Task: estimate the DD-RSH-CAM result for Sr4Zn3HgO8 (R-3m).
Answer: theoretical band gap 5.4 eV

Task: estimate the r²SCAN+rVV10 result for 2H-tantalum diselenide (NM calculation).
Answer: density 8.38 g/cm³, cohesive energy 5.51 eV/atom and states at Fermi level 0.856 per eV per atom
As measured, TaSe2 (2H, P63/mmc) has a density of 8.66 g/cm³.